Computed values

Formula; Symmetry; System; Theory; Remark; Result
Ti2Ga3 contact to InAlP2(001); -; -; DFT (r2SCAN); -; interface energy 0.32 J/m²
Cs5AuI4; I4/m, #87; -; r2SCAN+rVV10; -; "mean Bader charge (Cs) 0.81 e; mean Bader charge (Au) -0.80 e; mean Bader charge (I) -0.81 e"
LiTiSe2; P-3m1, #164; at 4 GPa; PET-OMat-S (machine-learned potential); -; "elastic constant C44 46.31 GPa; Poisson's ratio (Hill average) 0.238; longitudinal speed of sound in a polycrystal 4.888 km/s; transverse speed of sound in a polycrystal 2.867 km/s; elastic Debye temperature 365.4 K"
MoIrGa; I4mm; -; DFT (r2SCAN); -; "quadrupole coupling size (Ga) 22.4 MHz; highest NQR line (Ga) 11.2 MHz"
BaLaAg2; P21/m, #11; -; DFT (r2SCAN); -; states at the Fermi level 0.92 per eV per atom
Ba2NdAlO5; P21; -; at 0 K, r2SCAN+rVV10; -; "largest clamped Pockels coefficient r 4.75 pm/V; clamped n³r in the best direction 34.3 pm/V; clamped n³r over the permittivity along the field in the best direction 1.20 pm/V"
SrPdGeSi2; I4mm, #107; -; DFT (r2SCAN); -; "unscreened plasma energy of free electrons 5.06 eV; least unscreened plasma energy over polarisations 3.79 eV; lowest plasmon 15.43 eV; sunlight absorbed by an opaque piece 41 %; daylight through a 10 nm film 31 %; width of hyperbolic range 0.00 eV"
Im-3m Li(100) on Cmmm CdUO4(010); -; -; r2SCAN+rVV10; this method failed a lab check: work of separation; work of separation 2.03 J/m²
Ba(SCN)Cl; P21/m, #11; -; DFT (r2SCAN); -; isochoric specific heat at 298 K 0.442 J/(g K)
LiNbCl6; R-3, #148; W_Nb center; r2SCAN+rVV10 with HSE06 band edges; The perfect crystal gains by a distortion that a defect or a carrier set off in another calculation, so it is probably unstable at 0 K, and these numbers are for the undistorted form; "zero phonon line (hole capture at charge 0) 2.08 eV; relaxation energy (hole capture at charge 0) 0.54 eV; mean phonon energy (hole capture at charge 0) 38 meV; lower bound on the Huang Rhys factor (hole capture at charge 0) 14.3; classical barrier to nonradiative capture (hole capture at charge 0) 1.10 eV; emission peak if radiative (hole capture at charge 0) 1.54 eV"
C15H17N3O2S; P-1, #2; -; r2SCAN+rVV10 shifted to the HSE06 gap; -; "calculated onset above band gap 0.14 eV; onset of direct absorption at 10 per μm 2.28 eV; direct absorption at 589 nm 0.14 per μm; efficiency of an ideal solar cell 0.5 μm thick by direct absorption 18.1 %"
Tb2Mo3Si4; P21/c, #14; -; DFT (r2SCAN); -; "shear modulus 105 GPa; Young's modulus 259 GPa; Poisson ratio 0.24; density 7.88 g/cm³; hydrostatic bulk modulus 164 GPa; universal anisotropy index 0.08"
double perovskite Mn2FeReO6; -; -; r2SCAN+U; -; "energy above hull 58 meV/atom; density 6.90 g/cm³; formation energy with spin-orbit coupling -1.822 eV/atom"
CaYB2S6; R-3, #148; -; BLYP; doubtful: the average over energy may be far from the value at the Fermi level itself, and can even change the other way; density of states within about 0.2 eV of the Fermi level 0.744 states/eV per atom
Ca2Pd4Sn3As; P-4m2, #115; -; DFT (r2SCAN); metallic, and in good metals electrons carry most of the heat; "bulk over shear modulus 8.72; longitudinal sound speed 3.73 km/s; transverse sound speed 1.18 km/s; mean sound speed 1.34 km/s; Debye temperature 143 K; minimum lattice thermal conductivity 0.43 W/(m K)"
ZnS; P3m1, #156; H_i center; r2SCAN with HSE06 band edges; -; "zero phonon line (hole capture at charge -1) 1.72 eV; relaxation energy (hole capture at charge -1) 0.75 eV; mean phonon energy (hole capture at charge -1) 23 meV; lower bound on the Huang Rhys factor (hole capture at charge -1) 33.3; classical barrier to nonradiative capture (hole capture at charge -1) 0.31 eV; emission peak if radiative (hole capture at charge -1) 0.97 eV"
Ba2Zr6BCl17; I4/m, #87; at 600 K; r2SCAN+rVV10; -; "cubic forces at classical thermal displacements percent of harmonic 24; four phonon percent of heat carrying phonons scattering 26; tunnelling percent of conductivity 45"
Zr5C4N; R-3m, #166; -; DFT (r2SCAN); -; "density 6.67 g/cm³; energy above competing phases 10 meV/atom; cohesive energy 7.59 eV/atom; states at Fermi level 0.16 per eV per atom"
antipolar orthorhombic ZrO2; -; hole carriers; HSE06 + SOC; -; "Seebeck coefficient at 900 K (doping 1e+18 per cm³) 853 μV/K; Seebeck coefficient at 900 K (doping 1e+19 per cm³) 654 μV/K; Seebeck coefficient at 900 K (doping 1e+20 per cm³) 457 μV/K; Seebeck coefficient at 900 K (doping 1e+21 per cm³) 263 μV/K"
BaCu2GeS4(10-10) surface; P3121, #152; terminated by S over Cu, S and BaGe, from the bulk band edges; DFT (r2SCAN); -; surface electron affinity 3.25 eV
Rh2Se; Cmcm, #63; -; r2SCAN+rVV10; -; resistivity times mean free path along worst axis 242 ×10⁻¹⁶ Ω m²
BaLaInS4; P21/m, #11; -; r2SCAN+rVV10; elastically unstable; "elastic constant (C44) 13.4 GPa; elastic constant (C55) 28.3 GPa; elastic constant (C66) -18.5 GPa; elastic constant (C15) -12.3 GPa; elastic constant (C25) -1.1 GPa; elastic constant (C35) 2.2 GPa"
K2Sb2TeS3; P1; -; r2SCAN+rVV10 shifted to the HSE06 gap; -; "refractive index at 589 nm (at 13° from b) 2.38; refractive index at 589 nm (at 40° from c) 3.39; refractive index at 589 nm (at 22° from a) 3.91"
CuGaAl; P42/mmc, #131; -; DFT (r2SCAN); -; "permittivity at 633 nm (ε1) 5.1; permittivity at 633 nm (ε2) 17"